First-principles data

With r²SCAN with HSE06 band edges, we obtain for ordered Mg0.5Cd0.5O (R-3m, rhombohedral) a p type limit above valence band of 0.64 eV and a n type limit below conduction band of -0.32 eV.
With r²SCAN+rVV10, we obtain for Y2AuTe (Cmcm) a nearest neighbours (Y–Au) of 2.92 Å and a nearest neighbours (Y–Te) of 3.07 Å.
Calculations on V3Pd2 (I4/mmm, tetragonal) with DFT (r2SCAN) yield an absorption of a small sphere in water (400 to 700 nm) of 11 μm²/μm³ and an absorption of a small sphere in water (700 to 1350 nm) of 3.4 μm²/μm³.
With GW (G0W0@r²SCAN), we obtain for Sr3Zr2O7 (I4/mmm) a calculated band gap of 5.44 eV.
With DFT (r2SCAN), we obtain for Mg2CrIr5B2 (P4/mbm, tetragonal) a largest spin moment within a sphere of 2.47 μB and a best other order less best altermagnet of -75 meV per magnetic atom.
With DFT (r2SCAN), we obtain for CuTiF6 (I4/mmm, tetragonal) a volume of 14.6 Å³/atom.
As measured, Mo2N (I41/amd) has a = 4.21, c = 8.06 Å (tetragonal). With vdW-DF2, we obtain for Mo2N (I41/amd, tetragonal) a lattice constant a of 4.358 Å and a lattice constant c of 8.168 Å.
Calculations on GdV2O4 (C2, monoclinic) with hybrid DFT (HSE06) yield a sizes of the largest moments within atomic spheres (Gd) of 6.85 μB and a sizes of the largest moments within atomic spheres (V) of 1.84 μB.